Within r2SCAN+rVV10, C₇H₈MnO₇ in P3₂21, No. 154 is found to have a Weiss constant θ of -96 K.

Within r2SCAN+U+rVV10, Mn2 Ni1 O6 in C2/m, No. 12 is found to have a Weiss constant θ of 41 K.

Within r2SCAN, La1 Pt2 in P6/mmm, No. 191 is found to have a Weiss constant θ of 91 K.

C1 Fe2 Ge2 Sr2 in C2/m, No. 12 was studied in r2SCAN, where its Weiss constant θ equals -810 K.